r²SCAN+D3(BJ) run on N (P42/mnm) finished: ΔE relative to R-3c = 0.58 meV per atom
HSE06, on the structure from r²SCAN+U run on Na8SrCaFe6(PO4)8 (P-1) finished: ε_inf = 2.75
r2SCAN meta-GGA run on beta-Ga2O3 (C2/m), S on O's site next to S on O's site finished: E(0/+2) - E_VBM = 1.24 eV
r2SCAN meta-GGA run on LuCoC(103) surface (P42/mmc, #131), a half layer of Co termination above Lu, CoC1.5 (out of CoC2) and Lu and, on the other side, 0.5 C (out of CoC2) termination above a half layer of Co and Lu finished: mean surface energy γ = 2.24 J m⁻², half the trace of the mean surface stress tensor (tensile positive) = 0.7 N/m
HSE06 hybrid DFT run on Sc4AlGaN2 (P-6m2, #187) finished: average DOS within approximately ±0.2 eV of the Fermi level = 0.417 states/eV per atom
DFT-LDA run on Sn2Se3 (tin sesquiselenide) (R-3m, #166), atomically thin sheet, 1-layer slab finished: average DOS within approximately ±0.2 eV of the Fermi level = 0.416 states/eV per atom
r2SCAN meta-GGA run on La3Rh4P4 (Immm) finished: atomic volume = 18.6 Å3/atom
r²SCAN+rVV10 run on a-Ge35Sb35Se30 (remark: a learned potential made the glass) finished: harmonic heat capacity at 500 K = 0.268 kJ/(kg K), harmonic heat capacity at 600 K = 0.269 kJ/(kg K)
r²SCAN+rVV10 run on SrS(100) deposited on hexagonal BN(0001) finished: work per unit area to separate the interface into two free surfaces = 0.33 J m⁻², closest atomic contact across the interface = 3.41 angstrom, interfacial dipole energy = 0.26 eV
r2SCAN meta-GGA run on NaAcP2S6 (P-1, #2) finished: average Bader charge of Na = 0.89 e, average Bader charge of Ac = 2.13 e, average Bader charge of P = 1.34 e, average Bader charge of S = -0.95 e
r2SCAN meta-GGA run on Zr5Ga2Ge (I4/mcm, #140) finished: density of states at the Fermi level = 0.68 per eV per atom
rev-vdW-DF2 run on CaB2F8 (P-3m1, #164) (remark: doubtful) finished: hole conductivity effective mass (directional harmonic mean) = 6.862 mₑ